Calculated properties

YHf$_{2}$N$_{3}$ (space group I4/mmm) was studied in r²SCAN, where its unit cell volume equals 149.4 Å³ and its number of atoms in the cell equals 12.
Within HSE06, CuAu$_{2}$BiIn (space group P3m1) is found to have a cell volume V (5 atoms) of 105.8 Å³ and a volume per atom of 21.16 Å³.
Ca4Ni4Ge3 (space group Cmcm) was studied in r²SCAN, where its cell volume V equals 845.2 Å³, its number of formula units Z equals 4 and its volume per atom equals 19.21 Å³.
Within HSE06, RbInAsH (space group P6$_{3}$mc) is found to have a unit cell volume of 212.7 Å³ and a number of atoms in the cell of 8.
Within PBEsol, Mg₄Zn₄TeSSe₆ (space group Cm) is found to have a cell volume of 782.5 Å³, a number of formula units Z of 2 and a volume per atom of 24.45 Å³.
KNaBe$_{2}$F$_{6}$ (space group P1) was studied in r2SCAN+rVV10, where its unit cell volume (10 atoms) equals 138.6 Å³.
SmScO$_{3}$ (space group Pnma) was studied in SCAN, where its unit cell volume equals 251.8 Å³ and its number of atoms in the cell equals 20.
Ga$_{5}$BSb$_{6}$ (space group Pmm2) was studied in PET-OMAD-S+D3(BJ) (machine-learned potential), where its volume of the unit cell (12 atoms) equals 306.2 Å³ and its volume per atom equals 25.52 Å³.
Within r2SCANh, ordered SnSe$_{0.0625}$S$_{1.9375}$ (space group R3m) is found to have a unit-cell volume (hexagonal axes, 144 atoms) of 3397 Å³.
Within r²SCAN, CuHgBe$_{5}$AlTe$_{8}$ (space group P$\bar{4}$2m) is found to have a unit cell volume (Z = 1) of 404.0 Å³.
La2Pt2Sn (space group P4/mbm) was studied in PBE, where its volume of the conventional unit cell (10 atoms) equals 250.3 Å³.
ScBeB (space group P6$_{3}$/mmc) was studied in r²SCAN, where its volume of the unit cell equals 69.90 Å³, its number of atoms in the cell equals 6 and its volume per atom equals 11.65 Å³.
Within r²SCAN, CaC$_{2}$ (space group Pnma) is found to have a unit cell volume (Z = 4) of 192.8 Å³.
V$_{2}$RhC (space group R3m) was studied in r²SCAN, where its cell volume V (hexagonal axes, Z = 3) equals 136.9 Å³.
Within r2SCAN+rVV10, RaTiO$_{3}$ (space group R3m) is found to have a volume of the unit cell (hexagonal axes, Z = 3) of 204.8 Å³.
Pb$_{3}$HfMn$_{2}$O$_{9}$ (space group P$\bar{3}$m1) was studied in SevenNet-l3i5 (machine-learned potential), where its volume of the conventional unit cell equals 191.0 Å³ and its number of atoms in the cell equals 15.
Within SevenNet-0 (machine-learned potential), TiPdGe (space group P$\bar{6}$2m) is found to have a unit cell volume of 143.6 Å³ and a number of atoms in the cell of 9.
Within PBEsol, Mg$_{3}$HgSTe$_{3}$ (space group Pmm2) is found to have a cell volume of 246.6 Å³ and a number of formula units Z of 1.
InTi$_{3}$N$_{5}$ (space group Pm) was studied in r²SCAN, where its unit cell volume equals 1009 Å³ and its number of formula units Z equals 8.
Within r²SCAN, LiRuP (space group P4/nmm) is found to have a unit cell volume (Z = 2) of 91.50 Å³.
Within PBE, NiMnTe (space group F$\bar{4}$3m) is found to have a cell volume V of 215.9 Å³ and a number of formula units Z of 4.
chalcopyrite BeSiN2 (space group I-42d) was studied in r²SCAN, where its conventional cell volume (Z = 4) equals 133.1 Å³.
Within r²SCAN, Ba4SbAs (space group Cmcm) is found to have a unit cell volume of 985.3 Å³ and a number of atoms in the cell of 24.
La$_{4}$PdO$_{7}$ (space group C2/m) was studied in r²SCAN, where its unit cell volume equals 370.5 Å³, its number of formula units Z equals 2 and its volume per atom equals 15.44 Å³.